Simulation summary

| compound | symmetry | system | functional | remark | result |
|---|---|---|---|---|---|
| Ag1 Cu5 Ta2 | #123 | - | r²SCAN+rVV10+SOC | - | density of states within about 0.2 eV of the Fermi level 0.361 states/eV per atom |
| BiTeSe3 | P21/m | - | HSE06 + spin-orbit coupling | - | undoped Seebeck coefficient with scattering by density of states (300 K) 12 μV/K; undoped Seebeck coefficient with scattering by density of states (600 K) 13 μV/K; undoped Seebeck coefficient with scattering by density of states (900 K) 12 μV/K |
| Cd1 Pb2 Se3 | #164 | - | r²SCAN | - | electron effective mass 0.23 electron masses |
| Rh4 Sr3 Zn2 | - | (001)-oriented film, thickness: approx. 8 Å, indexing: ordered cell, substitution: Ir for outermost Rh | GGA-PBEsol | doubtful | density of states within about 0.2 eV of the Fermi level 1.059 states/eV per atom |
| Ca3 In2 O6 | #139 | 6 GPa | r²SCAN | - | lowest optical phonon at the zone centre (negative if imaginary) -158.0 cm⁻¹; mean electronic relative permittivity 3.852; long-wavelength refractive index (mean over directions) 1.962 |
| Ruddlesden-Popper Ca3Ti2O7 (110)/perovskite YScO3 (110) interface | - | - | r²SCAN+rVV10 | - | work of separation 2.22 J/m²; shortest distance across 1.89 Å; interface dipole -0.96 eV |
| As1 Ru1 Ta1 | #216 | - | r²SCAN | - | highest polar longitudinal frequency 305 cm-1 |
| Ti4CrGa3 | I4/mmm | - | r²SCAN | - | resistivity times mean free path along worst axis 23.3 ×10⁻¹⁶ Ω m² |
| Au1 B3 Pt6 | #1 | - | r²SCAN | - | width of hyperbolic range 0.00 eV; mean interband ε2 from 800 to 2500 nm 47 |
| amorphous boron-carbon (69 at.% B and 31 at.% C, ρ = 2.101 g/cm³) | - | - | r²SCAN+rVV10 | a learned potential made the glass; this method failed its lab check; its conductivities tend to be low | Allen-Feldman thermal conductivity (100 K) 0.426 W/(m K); Allen-Feldman thermal conductivity (150 K) 0.754 W/(m K); Allen-Feldman thermal conductivity (200 K) 1.05 W/(m K); Allen-Feldman thermal conductivity (250 K) 1.29 W/(m K); Allen-Feldman thermal conductivity (400 K) 1.74 W/(m K); Allen-Feldman thermal conductivity (500 K) 1.90 W/(m K) |
| Ba4 In2 Se5 Te2 | #127 | - | r²SCAN's bands fitted to HSE06's (with spin-orbit coupling) | - | band gap of the bands used, in HSE06 with spin-orbit coupling 2.49 eV |
| As4 Cu2 Fe2 Sr3 | #164 | neutral strontium monovacancy (V_Sr) (next to 6 As, 3 Cu and 3 Fe), 33-atom host supercell | r²SCAN | - | density of states within about 0.4 eV of the Fermi level 0.351 states/eV per atom; spin polarisation near the Fermi level -15.01 %; net spin moment of the cell 20.41 μB; largest spin moment on one atom 3.215 μB |
| O12 Ti6 V1 | #1 | - | HSE | - | volume 10 Å³ per atom |
| Mo1 O4 Sn1 | #65 | - | r²SCAN | - | formation energy -1.9 eV per atom |
| In1 S6 Ti3 (11-20) surface | #148 | thickness t = 5.8 Å | HSE | doubtful: it includes the strain energy of another functional's geometry | surface energy 0.4 J/m² |
| half-Heusler GdPdBi | - | 600 K | r²SCAN+rVV10 | - | lattice thermal conductivity 3.1 W/(m K); isotopically pure lattice thermal conductivity 3.1 W/(m K); lattice thermal conductivity in 100 nm grains 2.3 W/(m K); lattice thermal diffusivity 1.9 mm²/s; isochoric heat capacity 1.65 MJ/(m³ K); heat capacity weighted anharmonic linewidth percent of frequency 1.9 |
| Hf2SnGeO8 | Pmmm | neutral O vacancy (site 1 of 6), 24-atom cell, from the pure elements | TPSS | doubtful: it includes the strain energy of another functional's geometry | formation energy 3.9 eV |
| BaAgSb | P63/mmc | interstitial H, in the growth that favours it most | r²SCAN+rVV10 with HSE06 band edges | - | formation energy with Fermi level at valence band top (charge +1) 1.62 eV; formation energy with Fermi level at valence band top (charge 0) 0.99 eV; formation energy with Fermi level at valence band top (charge -1) 0.99 eV |
| La5Gd3O12 | P1 | (01-1) surface, ending in O over La2GdO3, from the bulk band edges | HSE | - | surface electron affinity 0.3 eV |
| Nb1 O4 Rh1 | #109 | - | r²SCAN | - | nearest neighbours (Nb–O) 1.91 Å; nearest neighbours (Rh–O) 1.98 Å |
| Cu3 Rh1 Ti8 | #123 | - | r²SCAN | - | colour CIELAB (L*) 83; colour CIELAB (a*) -4; colour CIELAB (b*) 4; colour CIELAB (C*) 6 |
| Y3RuBi | P21/m | - | r²SCAN+rVV10 | - | resistivity times mean free path along worst axis 47.9 ×10⁻¹⁶ Ω m²; spin polarisation of current -7 % |
| MgSn2Br6 | C2/m | - | r²SCAN+rVV10 | - | distance to the next valence band 0.01 eV |
| Be1 Ge2 N4 Zn1 | #82 | - | r²SCAN | - | hole mass (in the ab plane) 0.85 m_e; hole mass (along c) 1.1 m_e |
| Ag1 Au1 Sn2 | #123 | keeping the AgInSn2 lattice | PET-OMat-S (machine-learned potential) | without LO-TO splitting | highest zone-center phonon 69 cm⁻¹ |
| Am1 Gd1 O8 V2 | #119 | - | r²SCAN | - | electrons per atom (filled shells, Am 5f) 6.1; band centre from the valence band top (filled shells, Am 5f) -0.59 eV; electrons per atom (filled shells, V 3d) 2.9; band centre from the valence band top (filled shells, V 3d) -5.05 eV; electrons per atom (filled shells, O 2p) 4.8; band centre from the valence band top (filled shells, O 2p) -4.04 eV |
| CoSi2 (111)/ML α-In2Se3 (octahedral In down) | - | - | r²SCAN+rVV10 | the sheet didn't stay whole | unrelaxed work of separation 1.265 J/m²; spacing 2.101 Å; work function of the contact 5.223 eV; change of vacuum level on adding the sheet -1.203 eV |
| YVO3 | Imma | - | r²SCAN+U | - | electron effective mass 4.20 electron masses |
| As1 Ga1 | - | tellurium-silicon pair (Te_As–Si_As) | HSE | - | binding energy (positive if they attract) (Fermi level at the valence band's top) 0.29 eV; binding energy (positive if they attract) (Fermi level at mid-gap) 0.29 eV; binding energy (positive if they attract) (Fermi level at the conduction band's bottom) 0.29 eV; binding energy (positive if they attract) (between neutral defects) 1.64 eV |
| WC on a GaP (001) substrate | - | - | r²SCAN with HSE06 band edges | this method failed a lab check: a barrier's change between two contacts on one III–V crystal; this method failed a lab check: a barrier's change between two nitrides or other such compounds on Si or Ge | electron barrier 1.12 eV; hole barrier 1.11 eV |
| ScAgZn4 | P6/mmm | - | r²SCAN | - | states at the Fermi level 0.40 per eV per atom |
| C14H18Cu2N2O14 | #2 | - | r²SCAN+rVV10 | - | bulk modulus 28 GPa |